Simulation summary

NbSn2PtTe8 in P2/m was studied in rVV10, where its unit cell volume (Z = 1) equals 370.7 Å³.
Na2CdSnCl6 in R3, rhombohedral was studied in HSE, where its unit cell volume (hexagonal axes) equals 802.3 Å³, its number of formula units Z equals 3 and its volume per atom equals 26.74 Å³.
MgSnS2 in P-6m2, hexagonal was studied in rev-vdW-DF2, where its unit cell volume equals 235.7 Å³, its number of formula units Z equals 2 and its volume per atom equals 29.46 Å³.
Within HISS, TiAuZn in P4mm, tetragonal is found to have a unit cell volume (6 atoms) of 97.27 Å³.
Within r²SCAN, TaNiB in Cmcm, orthorhombic is found to have a unit cell volume of 131.8 Å³ and a number of atoms in the cell of 12.
Within r²SCAN, Ti2GeO6 in C222, orthorhombic is found to have a unit cell volume (Z = 2) of 338.7 Å³.
Within rev-vdW-DF2, TiPt2S6 in R-3, rhombohedral is found to have a unit cell volume (hexagonal axes) of 515.0 Å³, a number of formula units Z of 3 and a volume per atom of 19.07 Å³.
NbWCo2 in P-3, trigonal was studied in r²SCAN, where its unit cell volume (Z = 20) equals 1123 Å³.
Within SevenNet-0 (machine-learned potential), LaC2 in Fmmm, orthorhombic is found to have a unit cell volume of 205.5 Å³, a number of atoms in the cell of 12 and a volume per atom of 17.12 Å³.
TlMnIO6 in P312, trigonal was studied in r2SCAN+U, where its unit cell volume (Z = 1) equals 138.9 Å³.
Within r²SCAN, tetragonal ZrO2 is found to have a unit cell volume of 67.85 Å³, a number of atoms in the cell of 6 and a volume per atom of 11.31 Å³.
Within GGA-PBE, LaF2 in Fm-3m, cubic is found to have a unit cell volume (Z = 4) of 206.9 Å³.
Within r2SCAN+D3(BJ), Nb2S in P4/nmm is found to have a unit cell volume (6 atoms) of 101.4 Å³.
Within MACE-MPA-0 (machine-learned potential), CaTeO4 in P6222, hexagonal is found to have a unit cell volume (18 atoms) of 342.2 Å³.
WMoTe4 in P-3m1, trigonal was studied in rev-vdW-DF2, where its unit cell volume equals 304.9 Å³, its number of atoms in the cell equals 12 and its volume per atom equals 25.41 Å³.
Within N12, La2GaTe in Cmcm is found to have a unit cell volume of 484.0 Å³, a number of formula units Z of 4 and a volume per atom of 30.25 Å³.
Ca6MgCd3Ga2 in I4mm, tetragonal was studied in r2SCAN+D3(BJ), where its unit cell volume equals 631.2 Å³ and its number of atoms in the cell equals 24.
Zr2TiSi3O12 in P2, monoclinic was studied in MACE-MPA-0 (machine-learned potential), where its unit cell volume equals 293.0 Å³ and its number of formula units Z equals 1.
Within rev-vdW-DF2, rock salt LiCl is found to have a unit cell volume of 134.1 Å³, a number of atoms in the cell of 8 and a volume per atom of 16.76 Å³.
Within GGA-PBEsol, BaCaZn2In2 in P-3m1, trigonal is found to have a unit cell volume of 157.9 Å³ and a number of formula units Z of 1.
Within GGA-PBEsol, Ba2TaIrO6 in P4/mmm is found to have a unit cell volume (Z = 1) of 133.0 Å³.
InAl4PAs4 in R3m, rhombohedral was studied in GFN1-xTB (tight binding), where its unit cell volume (hexagonal axes) equals 675.6 Å³ and its number of formula units Z equals 3.
Within GGA-PBEsol, Ca2BiF in P21/c, monoclinic is found to have a unit cell volume of 410.7 Å³, a number of formula units Z of 4 and a volume per atom of 25.67 Å³.
Co2Ni2Cu3 in Imm2, orthorhombic was studied in EAM (force field), where its unit cell volume equals 158.6 Å³ and its number of atoms in the cell equals 14.
Within GGA-PBEsol, BiInTe2 in R-3m, rhombohedral is found to have a unit cell volume (hexagonal axes, 12 atoms) of 386.1 Å³.
Within r²SCAN, Ti5Ta2C2N6 in P-1, triclinic is found to have a unit cell volume of 156.0 Å³, a number of formula units Z of 1 and a volume per atom of 10.40 Å³.
Within r²SCAN, Y4Ge in P21/c, monoclinic is found to have a unit cell volume of 596.0 Å³ and a number of atoms in the cell of 20.
BaIrGa in P63/mmc, hexagonal was studied in r²SCAN, where its unit cell volume equals 155.3 Å³ and its number of formula units Z equals 2.
Within r2SCAN+D3(BJ)-ATM, Zr3NbN4 in Pmm2 is found to have a unit cell volume (Z = 1) of 92.80 Å³.
GaGeSe in R-3m, rhombohedral was studied in HSE, where its unit cell volume (hexagonal axes, Z = 6) equals 468.2 Å³.
HfTiZnIn in P4mm, tetragonal was studied in MS-B86bl, where its unit cell volume equals 73.28 Å³ and its number of formula units Z equals 1.
Within LDA, Sn2Mn2S3Te in Pm, monoclinic is found to have a unit cell volume of 181.6 Å³ and a number of formula units Z of 1.